Calculations on Al2HfN4Zn (I-42m, #121) with r2SCAN+SOC yield a volume of the conventional unit cell of 189.4 Å³ and a number of formula units Z of 2.

With HISS+SOC, we obtain for lead monoxide (PbO) (Fm-3m, #225) a cell volume of 138.6 Å³, a number of formula units Z of 4 and a volume per atom of 17.32 Å³.

With PET-OMat-S+D3(BJ) (machine-learned potential), we obtain for lithium orthotitanate (Li4TiO4) (Cmcm, #63) a unit cell volume (36 atoms) of 349.9 Å³ and a volume per atom of 9.720 Å³.

Calculations on lithium metaaluminate (LiAlO2) (P63/mmc, #194) with MACE-MPA-0 (machine-learned potential) yield a unit cell volume of 80.44 Å³ and a number of atoms in the cell of 8.

With r²SCAN, we obtain for AuI2Rb3 (I4/mmm, #139) a volume of the conventional unit cell (12 atoms) of 578.3 Å³.

Calculations on cadmium germanium phosphide (CdGeP2) (P-4m2, #115) with PBEsol yield a cell volume V (4 atoms) of 88.78 Å³.

Calculations on Mo2Si8TaW (Pmmm, #47) with r²SCAN yield a unit cell volume (Z = 1) of 163.8 Å³.

Calculations on zircon (ZrSiO4) with MACE-MPA-0+D3(BJ) (machine-learned potential) yield a unit cell volume of 268.4 Å³ and a number of atoms in the cell of 24.

With r²SCAN, we obtain for RuCuZn2 (Pm-3m) a volume of the conventional unit cell of 208.2 Å³ and a number of formula units Z of 4.

With PBEsol, we obtain for As3Ga2In (I-4m2, #119) a unit cell volume (12 atoms) of 293.7 Å³ and a volume per atom of 24.47 Å³.

Calculations on Cd3MgO8Pb2 (R-3m, #166) with LDA yield a conventional cell volume (hexagonal axes) of 569.8 Å³ and a number of formula units Z of 3.

Calculations on BaCaO6Ti2 (Imm2, #44) with MACE-MPA-0+D3(BJ) (machine-learned potential) yield a cell volume of 244.2 Å³ and a number of formula units Z of 2.

With r²SCAN, we obtain for Ga2U (P6/mmm, #191) (remark: doubtful: the cell's symmetry or starting geometry may have kept it from a lower structure) a conventional cell volume of 57.09 Å³ and a number of atoms in the cell of 3.

With PET-OMAD-S (machine-learned potential), we obtain for Be2Mn (P63/mmc, #194) a unit cell volume of 98.05 Å³ and a number of formula units Z of 4.

Calculations on In2Ni3Sb (Cmcm, #63) with r²SCAN yield a volume of the conventional unit cell (24 atoms) of 411.1 Å³.

With PBE, we obtain for AlGaIn2O6 (P-6m2, #187) a unit-cell volume (10 atoms) of 115.7 Å³ and a volume per atom of 11.57 Å³.

Calculations on F6TlV (R-3, #148) with r²SCAN yield a unit cell volume (hexagonal axes) of 358.3 Å³, a number of atoms in the cell of 24 and a volume per atom of 14.93 Å³.

Calculations on niobia (Nb2O5) (Pmmn, #59) with PBEsol yield a conventional cell volume (Z = 2) of 194.7 Å³ and a volume per atom of 13.90 Å³.

Calculations on Sn2C3Si3 (Amm2) with AM05 yield a cell volume of 241.2 Å³ and a number of formula units Z of 2.

Calculations on GeIrTa (Pnma, #62) with r²SCAN yield a volume of the unit cell of 185.8 Å³ and a number of formula units Z of 4.

With MACE-MPA-0 (machine-learned potential), we obtain for CrO4Pd (I41md, #109) a unit cell volume (Z = 4) of 254.4 Å³ and a volume per atom of 10.60 Å³.

With PET-OMat-S (machine-learned potential), we obtain for CHfNbSi (R3m, #160) a cell volume V (hexagonal axes, Z = 3) of 179.8 Å³.

Calculations on hcp ruthenium metal with TPSS yield a unit cell volume of 27.20 Å³ and a number of atoms in the cell of 2.

With r²SCAN, we obtain for CaClHO (P63mc, #186) a unit cell volume (Z = 2) of 127.3 Å³.